Calculated properties

a-Si15.4Ta15.4O69.2 / r2SCAN+rVV10 (remark: a learned potential made the glass) / optical relative permittivity ε_opt 3.16 / ε_static 9.38
O6 Sb1 Sr2 Yb1 in P2_1/c, #14 / r²SCAN / density 6.81 g cm⁻³
Al2 Au2 Ca1 in P4/nmm, #129 / r²SCAN / G 29.4 GPa / Young's modulus (Y) 79.5 GPa / Poisson ratio (ν) 0.35 / density 8.05 g cm⁻³ / K 88.9 GPa / universal elastic anisotropy (AU) 0.22
PbTiO3 in C2/c / r²SCAN / mean atoms-in-molecules (AIM) basin volume for Pb 27.8 Å^3 / mean atoms-in-molecules (AIM) basin volume for Ti 7.0 Å^3 / mean atoms-in-molecules (AIM) basin volume for O 14.2 Å^3
F6 Hg1 K1 Rb1 in P3m1, #156 / r²SCAN / mh (∥ ab) 4.5 m0
Cs1 Ru1 S2 in C2/m, #12 / r2SCAN+rVV10 shifted to the HSE06 gap / calculated E_onset − Eg 0.14 eV / absorption threshold for vertical transitions at α = 10 μm⁻¹ 1.28 eV / photovoltaic efficiency limit of a 0.5 μm film from direct optical transitions 28.3 %
C28H32CdO9 in C2, #5 / r2SCAN+D3(BJ) / calculated band-gap energy 3.06 eV
As2 Ba1 in Pc, #7 / HSE / calculated band-gap energy 0.82 eV
orthorhombic BaCu2S2 / HSE / calculated band-gap energy 2.07 eV [experiment: band gap 2.3 eV (α)]
a-In31.2Ge7.3O61.5 / r2SCAN+rVV10 (remark: a learned potential made the glass) / harmonic phonon specific heat at 100 K 0.170 J g⁻¹ K⁻¹ / harmonic phonon specific heat at 150 K 0.247 J g⁻¹ K⁻¹ / harmonic phonon specific heat at 200 K 0.305 J g⁻¹ K⁻¹ / harmonic phonon specific heat at 250 K 0.348 J g⁻¹ K⁻¹ / harmonic phonon specific heat at 300 K 0.379 J g⁻¹ K⁻¹ / harmonic phonon specific heat at 400 K 0.419 J g⁻¹ K⁻¹
Ba1 Bi2 Ca2 in P-3m1, #164 / HSE06 with spin–orbit coupling / Seebeck coefficient α at 600 K without doping -351 μV/K / Seebeck coefficient α at 900 K without doping -349 μV/K
Y2CSe in P63/mmc, neutral C vacancy, 32-atom cell, from the pure elements / GGA-PBEsol / defect formation enthalpy ΔHf 1.00 eV
Co3 Fe1 Ti2 in P-3m1, #164 / r²SCAN / μ0M 1.01 T / Fermi-level spin polarization 56 %
beta-ZrNBr, (0001) slab, outermost layer Br, subsurface Zr, from the bulk band edges / r2SCAN+rVV10 / valence band maximum below the vacuum level 6.38 eV
Ce1 N4 Np1 Sr2 in P2/m, #10 / r²SCAN / mean atoms-in-molecules (AIM) basin volume for Sr 17.5 Å^3 / mean atoms-in-molecules (AIM) basin volume for Ce 17.1 Å^3 / mean atoms-in-molecules (AIM) basin volume for Np 17.7 Å^3 / mean atoms-in-molecules (AIM) basin volume for N 16.4 Å^3
Br2 Cl5 Cs1 in P-1, #2 / r2SCAN+rVV10 / total magnetic moment per atom 0.00 μ_B/atom
Ge1 Sb1 Se1 in Pnna, #52 / r2SCAN+rVV10 / volume 29.7 A^3/atom
Mg1 Sc5 Se6 in C2/m, #12, (010) slab, film thickness 17.2 Å / r²SCAN / mean distance to the closest neighbouring atom 2.659 angstrom / film thickness (nucleus to nucleus) 15.72 angstrom / shortest interatomic distance 2.581 angstrom
Tm5Co4Si14 in P21/c / r²SCAN / net magnetic moment excluding 4f moments 1.31 μB per formula unit / magnetic polarization J with 4f moments omitted 0.042 T / spin polarization P at EF (%, excl. 4f moments) 21
Hg1 Mg4 S5 in R3m, #160, missing Hg atom / r2SCAN with HSE06 band edges (remark: further charges may be stable) / trap level Et − Ev (+2/0) 0.35 eV / trap depth Ec − Et (+2/0) 1.93 eV / trap level Et − Ev (−1/−2) 1.28 eV / trap depth Ec − Et (−1/−2) 1.00 eV
Nb1 Rh1 Ta1 Ti1 in P4mm, #99 / r²SCAN / average partial charge on titanium by Bader partitioning 1.09 e / average partial charge on tantalum by Bader partitioning 0.52 e / average partial charge on niobium by Bader partitioning -0.19 e / average partial charge on rhodium by Bader partitioning -1.43 e
Fe1 Pt1 Re1 in P3m1, #156 / r²SCAN (remark: not the ground state; doubtful) / lowest zone-center optical phonon frequency (negative if imaginary) -27.35 cm^-1
YRhZnGe2 in I-4m2 / r²SCAN / smallest germanium–germanium separation d_min 2.46 angstrom / distance between the nearest rhodium and germanium atoms 2.49 angstrom / distance between the nearest zinc and germanium atoms 2.49 angstrom / distance between the nearest yttrium and germanium atoms 3.10 angstrom
Se4 V3 in C2/m, #12 / r²SCAN / absorption cross section per particle volume (C_abs/V) for a small sphere immersed in water, 400 to 700 nm 10 μm²/μm³ / absorption cross section per particle volume (C_abs/V) for a small sphere immersed in water, 700 to 1350 nm 4.2 μm²/μm³